Calculations on Li2PdCu9 (P-3m1) with DFT (LDA) yield a unit cell volume of 135.0 Å³, a number of formula units Z of 1 and a volume per atom of 11.25 Å³. Calculations on HfPd3Ga2 (P-3m1) with DFT (r2SCAN) yield a unit cell volume of 188.5 Å³ and a number of formula units Z of 2. With r²SCAN+D3(BJ), we obtain for CdZn2Te3 (P3m1) a unit cell volume (Z = 1) of 179.3 Å³ and a volume per atom of 29.89 Å³. With hybrid DFT (HSE06), we obtain for RbNaRhF6 (P312) a unit cell volume of 167.5 Å³ and a number of formula units Z of 1. Calculations on Pt2Sn3 (P63/mmc) with DFT (r2SCAN) yield a unit cell volume (Z = 2) of 216.0 Å³ and a volume per atom of 21.60 Å³. With DFT (LDA), we obtain for CrHg3 (I4/mmm) (remark: not the ground state) a unit cell volume (Z = 2) of 152.5 Å³. With DFT (r2SCAN), we obtain for RuNb8O9 (Pmmm) a unit cell volume (Z = 1) of 222.1 Å³. With DFT (r2SCAN), we obtain for InGa2AlO6 (Pna21) a unit cell volume of 425.6 Å³, a number of formula units Z of 4 and a volume per atom of 10.64 Å³. Calculations on Ir2Ni (Cmcm) with hybrid DFT (HSE06) yield a unit cell volume (12 atoms) of 154.9 Å³ and a volume per atom of 12.91 Å³. With DFT-PBE, we obtain for CaCuH3 (Pm-3m) a unit cell volume (Z = 1) of 47.40 Å³. Calculations on LiMgPtPb (F-43m) with LAK yield a unit cell volume of 297.5 Å³, a number of atoms in the cell of 16 and a volume per atom of 18.59 Å³. With DFT (r2SCAN), we obtain for NaBa2VO5 (P21/m) a unit cell volume of 298.6 Å³ and a number of atoms in the cell of 18. With DFT (r2SCAN), we obtain for Cs2PbCdF6 (Fm-3m) a unit cell volume (40 atoms) of 804.0 Å³. With DFT (r2SCAN), we obtain for Co2RhNi3Zn6 (Immm) a unit cell volume of 283.1 Å³ and a number of formula units Z of 2. With PET-OMAD-S (machine-learned potential), we obtain for RbLiCu2Br4 (I222) a unit cell volume (16 atoms) of 454.2 Å³. Calculations on NaBaTeF (P4/nmm) with DFT (r2SCAN) yield a unit cell volume (8 atoms) of 220.9 Å³ and a volume per atom of 27.61 Å³. With HISS, we obtain for Cr4Zn2CAs (P-3m1) (remark: doubtful) a unit cell volume (8 atoms) of 124.1 Å³. With DFT (LDA), we obtain for LaAu4Ag (F-43m) a unit cell volume (Z = 4) of 464.6 Å³. With DFT (LDA), we obtain for ScPd2Zn2 (P-3m1) a unit cell volume (Z = 1) of 82.32 Å³ and a volume per atom of 16.46 Å³. With DFT-PBE, we obtain for CsSnI3 (Pnma) a unit cell volume of 946.2 Å³, a number of formula units Z of 4 and a volume per atom of 47.31 Å³. With DFT (r2SCAN), we obtain for MnCoSi2 (P21) a unit cell volume (Z = 2) of 88.88 Å³ and a volume per atom of 11.11 Å³. Calculations on Nd2Zr3O9 (P-1) with DFT (r2SCAN) yield a unit cell volume of 367.4 Å³ and a number of atoms in the cell of 28. Calculations on R-MnO2 with DFT (r2SCAN) yield a unit cell volume (12 atoms) of 118.4 Å³. With DFT (r2SCAN), we obtain for Co19NiAl15 (I4) a unit cell volume of 800.1 Å³ and a number of atoms in the cell of 70.